Simulation summary

Formula	Space group	Functional	Remark	Result
Cu2CoPtAl4	Cmmm	MACE-MPA-0 (machine-learned potential)	doubtful: it relaxed to a cell whose proportions differ from the given one's by over 8%	volume of the unit cell (Z = 2) 208.8 Å³; volume per atom 13.05 Å³
Zr3ON2S2	R-3m	r²SCAN+rVV10	-	cell volume V (hexagonal axes, Z = 6) 736.8 Å³
Sc3AlN4	P21/m	r2SCAN meta-GGA	-	unit cell volume 171.0 Å³; number of atoms in the cell 16
NaInS₂	P2, monoclinic	r2SCAN meta-GGA	-	conventional cell volume 417.6 Å³; number of formula units Z 5
NbW3	P4/mmm	DFT (PBEsol)	-	cell volume V (Z = 1) 64.24 Å³; volume per atom 16.06 Å³
V₆IrGa	Pm-3, cubic	HSE06 hybrid DFT	-	volume of the unit cell 105.8 Å³; number of formula units Z 1
SrSb2Cr2O8	R-3	PBE+U	-	cell volume V (hexagonal axes) 543.3 Å³; number of atoms in the cell 39
RbCu₂VS₄	Ama2, orthorhombic	rVV10	-	conventional cell volume (Z = 4) 727.4 Å³
In6NAs5	P3m1	DFT (PBE)	-	unit cell volume 330.1 Å³; number of formula units Z 1
HfSnO₄	P2₁/m, monoclinic	DFT (PBEsol)	doubtful: it relaxed to a cell whose proportions differ from the given one's by over 8%	volume of the unit cell (12 atoms) 137.3 Å³
AlV4S8	F-43m	HSE06 hybrid DFT	-	cell volume V (Z = 4) 956.3 Å³; volume per atom 18.39 Å³
ZrWC₂	P-6m2, hexagonal	PET-OMat-S (machine-learned potential)	-	unit cell volume (4 atoms) 45.94 Å³
IrSi₃As₃	Cm, monoclinic	r²SCAN+rVV10	-	unit cell volume 257.6 Å³; number of formula units Z 2
Ba2TlInBr5Cl	P1	r²SCAN+SOC	-	conventional cell volume 418.6 Å³; number of formula units Z 1; volume per atom 41.86 Å³
PtCoZnGa	F-43m, cubic	HSE06 hybrid DFT	not the ground state	cell volume (16 atoms) 221.9 Å³
strontium zirconate	Imma, orthorhombic	rigid-ion Morse (force field)	-	unit cell volume 282.0 Å³; number of formula units Z 4
CsTi₂Bi₂O	P4/mmm, tetragonal	r²SCAN+rVV10	-	volume of the unit cell (6 atoms) 155.3 Å³
Y2Ru2GeSi	Pmn21	PET-OMat-S (machine-learned potential)	-	cell volume (12 atoms) 221.4 Å³
rhombohedral aluminum carbide	-	DFT-LDA	-	volume of the conventional unit cell (hexagonal axes, 21 atoms) 232.1 Å³; volume per atom 11.05 Å³
Ti2RuFeO6	R3	AM05	-	volume of the unit cell (hexagonal axes) 304.8 Å³; number of atoms in the cell 30
Li8HfO6	R-3	PET-MAD-S 1.6 (machine-learned potential)	-	unit-cell volume (hexagonal axes, 45 atoms) 393.8 Å³
Tl₄H₃F	I4/mmm, tetragonal	HSE06 hybrid DFT	-	unit cell volume 332.0 Å³; number of atoms in the cell 16
CrNbN₂	Fd-3m, cubic	DFT (PBEsol)	-	unit cell volume 607.3 Å³; number of atoms in the cell 64
normal spinel magnesium orthostannate	-	r2SCAN meta-GGA	-	conventional cell volume (56 atoms) 630.0 Å³; volume per atom 11.25 Å³
NbNiCuIn	F-43m	r2SCAN meta-GGA	-	cell volume V (Z = 4) 237.7 Å³; volume per atom 14.86 Å³
ordered Ga₀.₂Al₀.₈As	I-4, tetragonal	r²SCAN+rVV10	-	volume of the unit cell (20 atoms) 453.8 Å³
NiFe	Pmmn	DFT (PBEsol)	-	volume of the conventional unit cell 43.21 Å³; number of atoms in the cell 4; volume per atom 10.80 Å³
alpha-magnesium chloride	-	rVV10	-	unit-cell volume (hexagonal axes) 201.7 Å³; number of atoms in the cell 9
TlFeF6	P-31c	r²SCAN+U	-	unit cell volume (16 atoms) 219.4 Å³
rutile hafnium oxide	-	vdW-DF-cx	-	conventional cell volume (6 atoms) 75.00 Å³; volume per atom 12.50 Å³
Au₂Pb₂BiSb	P-4m2, tetragonal	HSE06 hybrid DFT	-	unit cell volume (6 atoms) 167.3 Å³
Sr₄RuFeO₈	Cmmm, orthorhombic	PBE+U	-	unit cell volume (28 atoms) 395.6 Å³